With DFT (r2SCAN), we obtain for triclinic ZnGa₇Al₄ (P1̄) a unit-cell volume of 200.0 Å³ and a number of formula units Z of 1.
With r2SCAN+rVV10, we obtain for monoclinic C₂H₃KS₃ (P2₁/c) a unit-cell volume of 626.0 Å³ and a number of atoms in the cell of 36.
Calculations on orthorhombic Sc₆RhIn₅ (Cmmm) with DFT (r2SCAN) yield a unit-cell volume of 511.4 Å³ and a number of formula units Z of 2.
With DFT (r2SCAN), we obtain for K5Ba3Nb4Mo4O24 (C2) a unit-cell volume (Z = 2) of 1029 Å³ and a volume per atom of 12.86 Å³.
With LAK, we obtain for orthorhombic LiCaP (Pnma) a unit-cell volume (12 atoms) of 228.2 Å³ and a volume per atom of 19.02 Å³.
Calculations on tetragonal HfPtPd₂ (P4/mmm) with PET-OMAD-S (machine-learned potential) yield a unit-cell volume (Z = 1) of 62.24 Å³.
With HSE06+D3, we obtain for monoclinic WO₂(SeO₄) (P2₁/c) a unit-cell volume of 448.0 Å³ and a number of atoms in the cell of 32.
With SevenNet-0 (machine-learned potential), we obtain for β-V2N (P-31m) a unit-cell volume (9 atoms) of 94.79 Å³ and a volume per atom of 10.53 Å³.
Calculations on trigonal HgSb₂ (P3̄m1) with DFT (r2SCAN) yield a unit-cell volume (3 atoms) of 89.27 Å³.
With r2SCAN+U, we obtain for monoclinic Na₂NiMn₄Cl₁₃ (C2/m) a unit-cell volume of 939.6 Å³ and a number of formula units Z of 2.
With DFT (r2SCAN), we obtain for tetragonal ZrVSi (P4/nmm) a unit-cell volume of 97.86 Å³ and a number of formula units Z of 2.
Calculations on rhombohedral ordered Sc₀.₅Al₀.₅N (R3̄m) with PET-OMat-S (machine-learned potential) yield a unit-cell volume (hexagonal axes, 12 atoms) of 119.9 Å³.
Calculations on tetragonal Rb₄AlIn₅ (I4mm) with DFT (PBEsol) yield a unit-cell volume of 719.9 Å³, a number of formula units Z of 2 and a volume per atom of 35.99 Å³.
With DFT (r2SCAN), we obtain for hexagonal InTa₃Bi₅ (P6/mmm) a unit-cell volume of 263.8 Å³, a number of formula units Z of 1 and a volume per atom of 29.32 Å³.
Calculations on LuCo4As2 (Pmn21) with DFT (PBE) yield a unit-cell volume (Z = 2) of 190.7 Å³.
Calculations on AmSeS (P21/c) with DFT (r2SCAN) yield a unit-cell volume of 270.6 Å³, a number of formula units Z of 4 and a volume per atom of 22.55 Å³.
Calculations on trigonal Na₂PbS₂ (P3̄m1) with DFT (PBEsol) yield a unit-cell volume (5 atoms) of 119.6 Å³.
With DFT (PBEsol), we obtain for Mg2ZrGeO6 (R3) a unit-cell volume (hexagonal axes) of 316.7 Å³, a number of formula units Z of 3 and a volume per atom of 10.56 Å³.
With DFT (r2SCAN), we obtain for HfCuZn (Immm) a unit-cell volume (Z = 4) of 187.7 Å³ and a volume per atom of 15.64 Å³.
With DFT (PBEsol), we obtain for orthorhombic silver indium sulfide a unit-cell volume (Z = 4) of 381.8 Å³.
Calculations on hexagonal Co₃Ir (P6̄m2) with r2SCAN+rVV10 yield a unit-cell volume of 47.28 Å³, a number of atoms in the cell of 4 and a volume per atom of 11.82 Å³.
With DFT (PBE), we obtain for chalcopyrite copper aluminum disulfide a unit-cell volume (16 atoms) of 300.5 Å³.
With DFT (PBEsol), we obtain for Rh2Ni (Pmmn) a unit-cell volume (Z = 2) of 75.58 Å³.
Calculations on tetragonal V₂Ni₄Al₃Ga₃ (I4/mmm) with MACE-MPA-0 (machine-learned potential) yield a unit-cell volume of 307.8 Å³ and a number of formula units Z of 2.